* RbLuCuSe$_{3}$ [Cmcm]: r2SCAN+rVV10 5d-projected local density of states at the Fermi level per eV per lutetium atom 0.13, 4f-projected local density of states at the Fermi level per eV per lutetium atom 0.020, 3d-projected local density of states at the Fermi level per eV per copper atom 1.06, 4p-projected local density of states at the Fermi level per eV per selenium atom 0.99
* c-ZrO$_{2}$: r²SCAN energy relative to the P42/nmc phase 28.71 meV atom⁻¹